DFT results

r²SCAN+rVV10 gives C7H7KO6S (P-1) a mean on-site force constant Φ_ii of K of 42 N/m, a mean on-site force constant Φ_ii of H of 240 N/m, a mean on-site force constant Φ_ii of C of 792 N/m, a mean on-site force constant Φ_ii of O of 441 N/m and a mean on-site force constant Φ_ii of S of 1173 N/m. DFT (r2SCAN) predicts that matlockite-type barium chlorofluoride (P4/nmm) has a mean on-site force constant Φ_ii of Ba of 96 N/m, a mean on-site force constant Φ_ii of Cl of 42 N/m and a mean on-site force constant Φ_ii of F of 61 N/m. DFT (r2SCAN) predicts that LaY3V4O16 (C222) has a mean on-site force constant Φ_ii of La of 229 N/m, a mean on-site force constant Φ_ii of Y of 193 N/m, a mean on-site force constant Φ_ii of V of 814 N/m and a mean on-site force constant Φ_ii of O of 239 N/m. DFT (r2SCAN) predicts that Al2GeO4(OH)2 (C2/c) has a mean on-site force constant Φ_ii of Al of 339 N/m, a mean on-site force constant Φ_ii of Ge of 569 N/m, a mean on-site force constant Φ_ii of O of 356 N/m and a mean on-site force constant Φ_ii of H of 279 N/m. r²SCAN+U predicts that sodium nickel carbonophosphate (P21/m) has a mean on-site force constant Φ_ii of Na of 57 N/m, a mean on-site force constant Φ_ii of Ni of 193 N/m, a mean on-site force constant Φ_ii of C of 908 N/m, a mean on-site force constant Φ_ii of P of 1015 N/m and a mean on-site force constant Φ_ii of O of 358 N/m. r²SCAN+rVV10 gives Hg2NpO4 (P-1) a mean on-site force constant Φ_ii of Hg of 132 N/m, a mean on-site force constant Φ_ii of Np of 601 N/m and a mean on-site force constant Φ_ii of O of 148 N/m. DFT (r2SCAN) predicts that antiperovskite Ce3AlC has a mean on-site force constant Φ_ii of Ce of 83 N/m, a mean on-site force constant Φ_ii of Al of 44 N/m and a mean on-site force constant Φ_ii of C of 67 N/m. r²SCAN+rVV10 predicts that C4H2O3 (P212121) has a mean on-site force constant Φ_ii of C of 837 N/m, a mean on-site force constant Φ_ii of H of 231 N/m and a mean on-site force constant Φ_ii of O of 479 N/m. DFT (r2SCAN) gives scandium orthovanadate (P2/c) a mean on-site force constant Φ_ii of Sc of 193 N/m, a mean on-site force constant Φ_ii of V of 530 N/m and a mean on-site force constant Φ_ii of O of 233 N/m. DFT (r2SCAN) predicts that Ca(BF4)3 (P63/m) has a mean on-site force constant Φ_ii of Ca of 81 N/m, a mean on-site force constant Φ_ii of B of 427 N/m and a mean on-site force constant Φ_ii of F of 203 N/m. DFT (r2SCAN) predicts that nickel cyanamide (P63/mmc) has a mean on-site force constant Φ_ii of Ni of 167 N/m, a mean on-site force constant Φ_ii of C of 855 N/m and a mean on-site force constant Φ_ii of N of 494 N/m. r²SCAN+U+rVV10 gives Rb3W2Cl9 (P63/mmc) a mean on-site force constant Φ_ii of Rb of 20 N/m, a mean on-site force constant Φ_ii of W of 276 N/m and a mean on-site force constant Φ_ii of Cl of 82 N/m. r²SCAN+rVV10 gives CdSnSb2 (I-42d) a mean on-site force constant Φ_ii of Cd of 80 N/m, a mean on-site force constant Φ_ii of Sn of 134 N/m and a mean on-site force constant Φ_ii of Sb of 124 N/m. r²SCAN+rVV10 gives indium monobismuthide (P4/nmm) a mean on-site force constant Φ_ii of In of 57 N/m and a mean on-site force constant Φ_ii of Bi of 59 N/m. DFT (r2SCAN) predicts that B-type AlP3O9 (P21/c) has a mean on-site force constant Φ_ii of Al of 320 N/m, a mean on-site force constant Φ_ii of P of 1077 N/m and a mean on-site force constant Φ_ii of O of 425 N/m. DFT (r2SCAN) predicts that CaLaGaO4 (Pnma) has a mean on-site force constant Φ_ii of Ca of 148 N/m, a mean on-site force constant Φ_ii of La of 185 N/m, a mean on-site force constant Φ_ii of Ga of 360 N/m and a mean on-site force constant Φ_ii of O of 172 N/m.